Calculated properties

Calculations on GeNi (P4/nmm, #129) with r²SCAN yield an electron occupation of the 3d subshell per nickel atom of 8.9, a centroid of the occupied Ni 3d PDOS (E_F = 0) of -2.54 eV, an electron occupation of the 4s subshell per germanium atom of 1.5, a centroid of the occupied Ge 4s PDOS (E_F = 0) of -9.34 eV, an electron occupation of the 4p subshell per germanium atom of 2.9 and a centroid of the occupied Ge 4p PDOS (E_F = 0) of -4.69 eV. With r²SCAN, we obtain for As₃CsO₁₂Zr₂ (R3̄c, #167) an electron occupation of the 4p subshell per arsenic atom of 1.1, an occupied As 4p band center relative to the valence band maximum of -4.41 eV, an electron occupation of the 2p subshell per oxygen atom of 5.0 and an occupied O 2p band center relative to the valence band maximum of -1.96 eV. With r2SCAN+rVV10, we obtain for C₆H₄N₂O₇ (P2₁, #4) an electron occupation of the 2p subshell per carbon atom of 2.4, an occupied C 2p band center relative to the valence band maximum of -5.29 eV, an electron occupation of the 1s subshell per hydrogen atom of 0.4, an occupied H 1s band center relative to the valence band maximum of -7.33 eV, an electron occupation of the 2p subshell per oxygen atom of 4.4 and an occupied O 2p band center relative to the valence band maximum of -4.16 eV. Calculations on K₂MnTe₂ (Ibam, #72) with r2SCAN+rVV10 yield an electron occupation of the 5p subshell per tellurium atom of 5.2 and an occupied Te 5p band center relative to the valence band maximum of -1.39 eV. Calculations on K₂O₆Rh₂Sn (C2/m, #12) with r²SCAN yield an electron occupation of the 5p subshell per tin atom of 0.8, an occupied Sn 5p band center relative to the valence band maximum of -5.20 eV, an electron occupation of the 2p subshell per oxygen atom of 5.0 and an occupied O 2p band center relative to the valence band maximum of -3.79 eV. With r²SCAN, we obtain for SrIrPd2Ga4 (R-3m) an electron occupation of the 5d subshell per iridium atom of 8.1, a centroid of the occupied Ir 5d PDOS (E_F = 0) of -3.13 eV, an electron occupation of the 4d subshell per palladium atom of 9.3, a centroid of the occupied Pd 4d PDOS (E_F = 0) of -3.59 eV, an electron occupation of the 4s subshell per gallium atom of 1.2 and a centroid of the occupied Ga 4s PDOS (E_F = 0) of -6.70 eV. With r²SCAN, we obtain for Ba2CaUO6 (C2/m) an electron occupation of the 5p subshell per barium atom of 5.9, an occupied Ba 5p band center relative to the valence band maximum of -10.78 eV, an electron occupation of the 6d subshell per uranium atom of 1.8, an occupied U 6d band center relative to the valence band maximum of -2.78 eV, an electron occupation of the 5f subshell per uranium atom of 2.5 and an occupied U 5f band center relative to the valence band maximum of -1.63 eV. Calculations on C₁₈H₁₆N₂O₄ (P1̄, #2) with r2SCAN+rVV10 yield an electron occupation of the 2p subshell per nitrogen atom of 3.6 and an occupied N 2p band center relative to the valence band maximum of -3.95 eV. Calculations on AsCl₆Cs₃ (P2₁/c, #14) with r2SCAN+rVV10 yield an electron occupation of the 5p subshell per cesium atom of 6.0, an occupied Cs 5p band center relative to the valence band maximum of -6.87 eV, an electron occupation of the 4s subshell per arsenic atom of 2.0, an occupied As 4s band center relative to the valence band maximum of -8.91 eV, an electron occupation of the 4p subshell per arsenic atom of 2.2 and an electron occupation of the 3p subshell per chlorine atom of 5.6. Calculations on Sc3Co2Ga4 (C2/m) with r²SCAN yield an electron occupation of the 3d subshell per scandium atom of 1.8, a centroid of the occupied Sc 3d PDOS (E_F = 0) of -1.76 eV, an electron occupation of the 3d subshell per cobalt atom of 7.8, a centroid of the occupied Co 3d PDOS (E_F = 0) of -2.02 eV, an electron occupation of the 4s subshell per gallium atom of 1.2 and a centroid of the occupied Ga 4s PDOS (E_F = 0) of -6.70 eV. Calculations on Li2ZrGeSe4 (P2/m) with r²SCAN yield an electron occupation of the 4d subshell per zirconium atom of 2.6, an electron occupation of the 4s subshell per germanium atom of 1.9, an occupied Ge 4s band center relative to the valence band maximum of -6.76 eV, an electron occupation of the 4p subshell per germanium atom of 1.9, an electron occupation of the 4p subshell per selenium atom of 4.7 and an occupied Se 4p band center relative to the valence band maximum of -3.16 eV. Calculations on Al₂SY₄ (C2/m, #12) with r²SCAN yield an electron occupation of the 4d subshell per yttrium atom of 2.0, a centroid of the occupied Y 4d PDOS (E_F = 0) of -1.75 eV, an electron occupation of the 3p subshell per aluminum atom of 2.4, a centroid of the occupied Al 3p PDOS (E_F = 0) of -1.62 eV, an electron occupation of the 3p subshell per sulfur atom of 4.5 and a centroid of the occupied S 3p PDOS (E_F = 0) of -5.01 eV. Calculations on Ca₂IrNiSn₂ (Ibam, #72) with r²SCAN yield an electron occupation of the 5p subshell per tin atom of 3.4 and a centroid of the occupied Sn 5p PDOS (E_F = 0) of -2.81 eV. With r²SCAN, we obtain for Rh4InGa3 (I4/mmm) an electron occupation of the 4s subshell per gallium atom of 1.0, a centroid of the occupied Ga 4s PDOS (E_F = 0) of -7.97 eV, an electron occupation of the 4p subshell per gallium atom of 2.0 and a centroid of the occupied Ga 4p PDOS (E_F = 0) of -4.58 eV. Calculations on Cr₃HfPt₁₂ (P4/mmm, #123) with r²SCAN yield an electron occupation of the 5d subshell per hafnium atom of 2.9, a centroid of the occupied Hf 5d PDOS (E_F = 0) of -3.95 eV, an electron occupation of the 3d subshell per chromium atom of 4.9, a centroid of the occupied Cr 3d PDOS (E_F = 0) of -2.04 eV, an electron occupation of the 5d subshell per platinum atom of 8.9 and a centroid of the occupied Pt 5d PDOS (E_F = 0) of -3.64 eV. Calculations on Ag₂Au₅InZn₂ (P4/mbm, #127) with r²SCAN yield an electron occupation of the 5s subshell per indium atom of 1.4, a centroid of the occupied In 5s PDOS (E_F = 0) of -6.02 eV, an electron occupation of the 5p subshell per indium atom of 2.6 and a centroid of the occupied In 5p PDOS (E_F = 0) of -3.77 eV. With r²SCAN, we obtain for V2Rh3In (P4/mmm) an electron occupation of the 3d subshell per vanadium atom of 3.7, a centroid of the occupied V 3d PDOS (E_F = 0) of -2.33 eV, an electron occupation of the 4d subshell per rhodium atom of 8.3, a centroid of the occupied Rh 4d PDOS (E_F = 0) of -3.13 eV, an electron occupation of the 5s subshell per indium atom of 1.0 and a centroid of the occupied In 5s PDOS (E_F = 0) of -6.89 eV. With r²SCAN, we obtain for CoGa₅Lu (P4/mmm, #123) an electron occupation of the 4s subshell per gallium atom of 1.0, a centroid of the occupied Ga 4s PDOS (E_F = 0) of -6.79 eV, an electron occupation of the 4p subshell per gallium atom of 2.0 and a centroid of the occupied Ga 4p PDOS (E_F = 0) of -3.93 eV. With r²SCAN, we obtain for CeGeMn (P4/nmm, #129) an electron occupation of the 5d subshell per cerium atom of 2.2, a centroid of the occupied Ce 5d PDOS (E_F = 0) of -2.18 eV, an electron occupation of the 4f subshell per cerium atom of 1.2, a centroid of the occupied Ce 4f PDOS (E_F = 0) of -0.42 eV, an electron occupation of the 3d subshell per manganese atom of 5.5 and a centroid of the occupied Mn 3d PDOS (E_F = 0) of -3.47 eV. Calculations on BiTiV (I4/mmm, #139) with r2SCAN+rVV10 yield an electron occupation of the 3d subshell per titanium atom of 2.9, a centroid of the occupied Ti 3d PDOS (E_F = 0) of -1.53 eV, an electron occupation of the 3d subshell per vanadium atom of 3.9, a centroid of the occupied V 3d PDOS (E_F = 0) of -1.57 eV, an electron occupation of the 6s subshell per bismuth atom of 1.8 and a centroid of the occupied Bi 6s PDOS (E_F = 0) of -10.86 eV. Calculations on F₅K₂NbO (I4, #79) with r²SCAN yield an electron occupation of the 3p subshell per potassium atom of 6.0, an occupied K 3p band center relative to the valence band maximum of -10.04 eV, an electron occupation of the 4d subshell per niobium atom of 2.4, an occupied Nb 4d band center relative to the valence band maximum of -3.02 eV, an electron occupation of the 2p subshell per oxygen atom of 4.8 and an occupied O 2p band center relative to the valence band maximum of -0.35 eV. Calculations on SiTe₄Y₅ (I4/m, #87) with r2SCAN+rVV10 yield an electron occupation of the 4d subshell per yttrium atom of 2.1, an electron occupation of the 3p subshell per silicon atom of 3.3, a centroid of the occupied Si 3p PDOS (E_F = 0) of -2.18 eV, an electron occupation of the 5s subshell per tellurium atom of 1.6, a centroid of the occupied Te 5s PDOS (E_F = 0) of -12.72 eV and an electron occupation of the 5p subshell per tellurium atom of 4.5. Calculations on GaNiPd₂ (Fmmm, #69) with r²SCAN yield an electron occupation of the 4d subshell per palladium atom of 9.3, a centroid of the occupied Pd 4d PDOS (E_F = 0) of -3.24 eV, an electron occupation of the 3d subshell per nickel atom of 8.8, a centroid of the occupied Ni 3d PDOS (E_F = 0) of -1.49 eV, an electron occupation of the 4s subshell per gallium atom of 1.2 and a centroid of the occupied Ga 4s PDOS (E_F = 0) of -7.09 eV. With r²SCAN, we obtain for Ni2SiP (P21/c) an electron occupation of the 3d subshell per nickel atom of 8.8, a centroid of the occupied Ni 3d PDOS (E_F = 0) of -3.04 eV, an electron occupation of the 3p subshell per silicon atom of 2.9, a centroid of the occupied Si 3p PDOS (E_F = 0) of -4.63 eV, an electron occupation of the 3p subshell per phosphorus atom of 3.7 and a centroid of the occupied P 3p PDOS (E_F = 0) of -5.20 eV. Calculations on YAuOS (P2221) with r²SCAN yield an electron occupation of the 3p subshell per sulfur atom of 4.7 and an occupied S 3p band center relative to the valence band maximum of -2.72 eV. With r²SCAN, we obtain for B₃InO₆ (C2, #5) an electron occupation of the 5s subshell per indium atom of 0.6, an occupied In 5s band center relative to the valence band maximum of -4.89 eV, an electron occupation of the 5p subshell per indium atom of 0.7, an occupied In 5p band center relative to the valence band maximum of -3.26 eV, an electron occupation of the 2p subshell per boron atom of 1.1 and an occupied B 2p band center relative to the valence band maximum of -4.78 eV. With r²SCAN, we obtain for LiBaGdO3 (Cmcm) an electron occupation of the 2p subshell per oxygen atom of 5.2 and an occupied O 2p band center relative to the valence band maximum of -1.39 eV. Calculations on AcMgPtZn2 (Imm2) with r²SCAN yield an electron occupation of the 3d subshell per zinc atom of 10 and a centroid of the occupied Zn 3d PDOS (E_F = 0) of -7.41 eV. With r²SCAN, we obtain for Cs₃K₂O₆Os (C2/m, #12) an electron occupation of the 5p subshell per cesium atom of 5.9, a centroid of the occupied Cs 5p PDOS (E_F = 0) of -9.70 eV, an electron occupation of the 3p subshell per potassium atom of 5.9, a centroid of the occupied K 3p PDOS (E_F = 0) of -14.15 eV, an electron occupation of the 5d subshell per osmium atom of 4.9 and a centroid of the occupied Os 5d PDOS (E_F = 0) of -6.16 eV. With r2SCAN+U+rVV10, we obtain for MnIrBr6 (P-31m) an electron occupation of the 3d subshell per manganese atom of 5.2, a centroid of the occupied Mn 3d PDOS (E_F = 0) of -3.67 eV, an electron occupation of the 5d subshell per iridium atom of 7.5, a centroid of the occupied Ir 5d PDOS (E_F = 0) of -2.74 eV, an electron occupation of the 4p subshell per bromine atom of 5.3 and a centroid of the occupied Br 4p PDOS (E_F = 0) of -2.55 eV. Calculations on EuGeLi₂S₂Se₂ (C2, #5) with r²SCAN yield an electron occupation of the 5d subshell per europium atom of 1.3, an electron occupation of the 4f subshell per europium atom of 7.0, an occupied Eu 4f band center relative to the valence band maximum of -0.05 eV, an electron occupation of the 4s subshell per germanium atom of 1.2, an occupied Ge 4s band center relative to the valence band maximum of -11.17 eV and an electron occupation of the 4p subshell per germanium atom of 2.2. Calculations on F₁₁Np₂Th (Ibam, #72) with r2SCAN+U yield an electron occupation of the 5f subshell per neptunium atom of 3.8, a centroid of the occupied Np 5f PDOS (E_F = 0) of -1.51 eV, an electron occupation of the 2p subshell per fluorine atom of 5.5 and a centroid of the occupied F 2p PDOS (E_F = 0) of -5.61 eV.